Simulation summary

Q: What does revTPSS give for Rb2TaNbO6 (Fm-3m)?
A: The volume of the unit cell is 532.2 Å³ and the number of atoms in the cell is 40.

Q: What does PBEsol give for ordered Si₀.₂₅Ge₀.₇₅ (P3m1)?
A: The conventional cell volume (8 atoms) is 177.1 Å³ and the volume per atom is 22.14 Å³.

Q: What does r2SCAN give for KAlF₄ (P6̄2m)?
A: The unit-cell volume is 246.8 Å³ and the number of atoms in the cell is 18.

Q: What does HSEsol give for Pr₂Te₄O₁₁ (C2/c)?
A: The volume of the conventional unit cell is 1032 Å³ and the number of formula units Z is 4.

Q: What does r²SCAN+D4 give for Cr3Si-type Mo₃Al?
A: The unit cell volume is 120.1 Å³, the number of formula units Z is 2 and the volume per atom is 15.01 Å³.

Task: estimate the r2SCAN result for Nb₂SiC (P6₃/mmc).
Answer: volume of the unit cell (Z = 2) 111.2 Å³

Q: What does PBEsol give for ordered HfTi₂Si₀.₅Ge₀.₅O₈ (I222)?
A: The cell volume (48 atoms) is 551.3 Å³.

Q: What does PET-OMat-S (machine-learned potential) give for CrB3 (R-3m)?
A: The cell volume V (hexagonal axes) is 190.3 Å³ and the number of formula units Z is 6.

Task: estimate the r2SCAN result for YFe₃Ge₂ (C2/m).
Answer: unit cell volume (24 atoms) 382.3 Å³

Q: What does MACE-MPA-0+D3(BJ) (machine-learned potential) give for Sr3TiSnO7 (I4mm)?
A: The unit cell volume (Z = 2) is 329.0 Å³.

Task: estimate the PBEsol result for Ba₂ZrSnO₆ (P4/mmm).
Answer: volume of the unit cell 144.3 Å³, number of atoms in the cell 10 and volume per atom 14.43 Å³

Task: estimate the r2SCAN result for LaRhGa₄Ge₂ (P4/mmm).
Answer: volume of the conventional unit cell 151.9 Å³ and number of atoms in the cell 8

Task: estimate the PBEsol result for TlCuMnN₂ (P4̄m2).
Answer: cell volume V (5 atoms) 77.53 Å³

Task: estimate the r²SCAN+U result for Li3Fe2(PO4)3 (R-3).
Answer: conventional cell volume (hexagonal axes) 1355 Å³, number of atoms in the cell 120 and volume per atom 11.29 Å³

Q: What does rev-vdW-DF2 give for Ag₂CdHfS₂Te₂ (Fmm2)?
A: The unit cell volume (32 atoms) is 931.8 Å³.

Task: estimate the r2SCAN result for TaNiGa (F-43m).
Answer: conventional cell volume 185.0 Å³ and number of atoms in the cell 12